Within HSE06 with spin–orbit coupling, orthorhombic silicon diarsenide is found to have a σaa/τ at zero doping and T = 900 K of 0.00063 ×10¹⁸ per Ω m s, a ratio of b-axis electrical conductivity to relaxation time at 900 K without doping of 0.00039 ×10¹⁸ per Ω m s and an undoped electrical conductivity over relaxation time along the c axis at 900 K of 0.0013 ×10¹⁸ per Ω m s. ZnBeTe2 (space group P-4m2, No. 115) was studied in r²SCAN with spin–orbit coupling, where its σaa/τ at zero doping and T = 900 K equals 4.9e-05 ×10¹⁸ per Ω m s and its undoped electrical conductivity over relaxation time along the c axis at 900 K equals 6.1e-05 ×10¹⁸ per Ω m s. dithallium tritelluride (space group C2/c, No. 15) was studied in HSE06 with spin–orbit coupling, where its conductivity-to-relaxation-time ratio (undoped, most conductive direction, 600 K) equals 0.015 ×10¹⁸ per Ω m s, its conductivity-to-relaxation-time ratio (undoped, most conductive direction, 900 K) equals 0.27 ×10¹⁸ per Ω m s, its undoped electrical conductivity over relaxation time along the second principal axis at 600 K equals 0.0077 ×10¹⁸ per Ω m s, its undoped electrical conductivity over relaxation time along the second principal axis at 900 K equals 0.15 ×10¹⁸ per Ω m s, its smallest principal value of intrinsic σ/τ at 600 K equals 0.0072 ×10¹⁸ per Ω m s and its smallest principal value of intrinsic σ/τ at 900 K equals 0.14 ×10¹⁸ per Ω m s. LaAlTe2 (space group Pm, No. 6) was studied in HSE06 with spin–orbit coupling, where its conductivity-to-relaxation-time ratio (undoped, most conductive direction, 300 K) equals 3.7e-05 ×10¹⁸ per Ω m s, its conductivity-to-relaxation-time ratio (undoped, most conductive direction, 600 K) equals 0.025 ×10¹⁸ per Ω m s, its conductivity-to-relaxation-time ratio (undoped, most conductive direction, 900 K) equals 0.30 ×10¹⁸ per Ω m s, its undoped electrical conductivity over relaxation time along the second principal axis at 300 K equals 2.3e-05 ×10¹⁸ per Ω m s, its undoped electrical conductivity over relaxation time along the second principal axis at 600 K equals 0.016 ×10¹⁸ per Ω m s and its undoped electrical conductivity over relaxation time along the second principal axis at 900 K equals 0.19 ×10¹⁸ per Ω m s. Within HSE06 with spin–orbit coupling, Hf2TiS6 (space group C2/m, No. 12) is found to have an intrinsic conductivity normalised by the relaxation time τ at 600 K of 6.2e-05 ×10¹⁸ per Ω m s and an intrinsic conductivity normalised by the relaxation time τ at 900 K of 0.0072 ×10¹⁸ per Ω m s. Within r²SCAN with spin–orbit coupling, Sr3Al2Sn2 (space group Immm, No. 71) (remark: The undoped crystal's own electrons and holes change the coefficient by 10 μV/K or more up to 10²¹ per cm³ at 300 K, up to 10²¹ at 600 K and up to 10²¹ at 900 K, and the second set's often at heavier doping and lower temperature too. Those values, of which some even have their sign reversed, hang on the overlap, and on giving electrons and holes the same relaxation time. r2SCAN can close a real gap. HSE06 gives these bands no gap) is found to have an undoped electrical conductivity over relaxation time along the c axis at 300 K of 17 ×10¹⁸ per Ω m s, an undoped electrical conductivity over relaxation time along the c axis at 600 K of 16 ×10¹⁸ per Ω m s and an undoped electrical conductivity over relaxation time along the c axis at 900 K of 16 ×10¹⁸ per Ω m s. Within r²SCAN with spin–orbit coupling, AgBi2S3Cl (space group P21/m) (remark: The undoped crystal's own electrons and holes change the coefficient by 10 μV/K or more up to 10¹⁸ per cm³ at 600 K and up to 10¹⁹ at 900 K, and the second set's often at heavier doping and lower temperature too. Those values hang on the gap, and on giving electrons and holes the same relaxation time. r2SCAN usually makes a gap too narrow. HSE06 gives these bands a gap of 1.16 eV) is found to have a conductivity-to-relaxation-time ratio (undoped, most conductive direction, 600 K) of 0.0087 ×10¹⁸ per Ω m s, a conductivity-to-relaxation-time ratio (undoped, most conductive direction, 900 K) of 0.19 ×10¹⁸ per Ω m s, an undoped electrical conductivity over relaxation time along the second principal axis at 600 K of 0.0056 ×10¹⁸ per Ω m s, an undoped electrical conductivity over relaxation time along the second principal axis at 900 K of 0.12 ×10¹⁸ per Ω m s, a smallest principal value of intrinsic σ/τ at 600 K of 0.0040 ×10¹⁸ per Ω m s and a smallest principal value of intrinsic σ/τ at 900 K of 0.079 ×10¹⁸ per Ω m s. Sn4TeSe2S (space group P2/m, No. 10) was studied in HSE06 with spin–orbit coupling, where its smallest principal value of intrinsic σ/τ at 300 K equals 11 ×10¹⁸ per Ω m s, its smallest principal value of intrinsic σ/τ at 600 K equals 13 ×10¹⁸ per Ω m s and its smallest principal value of intrinsic σ/τ at 900 K equals 17 ×10¹⁸ per Ω m s. HfZrSeS5 (space group Pm) was studied in r²SCAN with spin–orbit coupling (remark: The undoped crystal's own electrons and holes change the coefficient by 10 μV/K or more up to 10¹⁸ per cm³ at 900 K, and the second set's often at heavier doping and lower temperature too. Those values hang on the gap, and on giving electrons and holes the same relaxation time. r2SCAN usually makes a gap too narrow. HSE06 gives these bands a gap of 1.76 eV), where its intrinsic conductivity normalised by the relaxation time τ at 600 K equals 6.9e-05 ×10¹⁸ per Ω m s and its intrinsic conductivity normalised by the relaxation time τ at 900 K equals 0.0075 ×10¹⁸ per Ω m s. Within HSE06 with spin–orbit coupling, AIS (space group R-3m, No. 166) is found to have a σaa/τ at zero doping and T = 600 K of 0.0040 ×10¹⁸ per Ω m s, a σaa/τ at zero doping and T = 900 K of 0.12 ×10¹⁸ per Ω m s, an undoped electrical conductivity over relaxation time along the c axis at 600 K of 0.0044 ×10¹⁸ per Ω m s and an undoped electrical conductivity over relaxation time along the c axis at 900 K of 0.13 ×10¹⁸ per Ω m s. Within HSE06 with spin–orbit coupling, Ba3As2P (space group P-62m, No. 189) is found to have a σaa/τ at zero doping and T = 600 K of 0.00027 ×10¹⁸ per Ω m s, a σaa/τ at zero doping and T = 900 K of 0.0099 ×10¹⁸ per Ω m s, an undoped electrical conductivity over relaxation time along the c axis at 600 K of 0.0019 ×10¹⁸ per Ω m s and an undoped electrical conductivity over relaxation time along the c axis at 900 K of 0.084 ×10¹⁸ per Ω m s. Within r²SCAN with spin–orbit coupling, La3Au3Bi4 (space group I-43d) (remark: The undoped crystal's own electrons and holes change the coefficient by 10 μV/K or more up to 10¹⁸ per cm³ at 300 K, up to 10²⁰ at 600 K and up to 10²⁰ at 900 K, and the second set's often at heavier doping and lower temperature too. Those values, of which some even have their sign reversed, hang on the gap, and on giving electrons and holes the same relaxation time. r2SCAN usually makes a gap too narrow. HSE06 gives these bands a gap of 0.49 eV) is found to have an intrinsic conductivity normalised by the relaxation time τ at 300 K of 0.0055 ×10¹⁸ per Ω m s, an intrinsic conductivity normalised by the relaxation time τ at 600 K of 0.47 ×10¹⁸ per Ω m s and an intrinsic conductivity normalised by the relaxation time τ at 900 K of 2.3 ×10¹⁸ per Ω m s. Within HSE06 with spin–orbit coupling, Sn5SeS4 (space group C2/m, No. 12) is found to have a conductivity-to-relaxation-time ratio (undoped, most conductive direction, 300 K) of 0.62 ×10¹⁸ per Ω m s, a conductivity-to-relaxation-time ratio (undoped, most conductive direction, 600 K) of 4.7 ×10¹⁸ per Ω m s, a conductivity-to-relaxation-time ratio (undoped, most conductive direction, 900 K) of 11 ×10¹⁸ per Ω m s, an undoped electrical conductivity over relaxation time along the second principal axis at 300 K of 0.59 ×10¹⁸ per Ω m s, an undoped electrical conductivity over relaxation time along the second principal axis at 600 K of 4.7 ×10¹⁸ per Ω m s and an undoped electrical conductivity over relaxation time along the second principal axis at 900 K of 11 ×10¹⁸ per Ω m s. Within HSE06 with spin–orbit coupling, In5S5Br (space group Pmn21) is found to have a σaa/τ at zero doping and T = 900 K of 0.00023 ×10¹⁸ per Ω m s, a ratio of b-axis electrical conductivity to relaxation time at 900 K without doping of 6.8e-05 ×10¹⁸ per Ω m s and an undoped electrical conductivity over relaxation time along the c axis at 900 K of 0.00016 ×10¹⁸ per Ω m s. Within r²SCAN with spin–orbit coupling, ZnSe (space group R3m) is found to have a σaa/τ at zero doping and T = 900 K of 6.7e-05 ×10¹⁸ per Ω m s and an undoped electrical conductivity over relaxation time along the c axis at 900 K of 7.1e-05 ×10¹⁸ per Ω m s. HgCdTe2 (space group P-4m2, No. 115) was studied in r²SCAN with spin–orbit coupling (remark: The undoped crystal's own electrons and holes change the coefficient by 10 μV/K or more up to 10¹⁸ per cm³ at 300 K, up to 10¹⁹ at 600 K and up to 10¹⁹ at 900 K, and the second set's often at heavier doping and lower temperature too. Those values, of which some even have their sign reversed, hang on the gap, and on giving electrons and holes the same relaxation time. r2SCAN usually makes a gap too narrow. HSE06 gives these bands a gap of 0.45 eV), where its intrinsic conductivity normalised by the relaxation time τ at 300 K equals 0.15 ×10¹⁸ per Ω m s, its intrinsic conductivity normalised by the relaxation time τ at 600 K equals 0.67 ×10¹⁸ per Ω m s and its intrinsic conductivity normalised by the relaxation time τ at 900 K equals 1.4 ×10¹⁸ per Ω m s.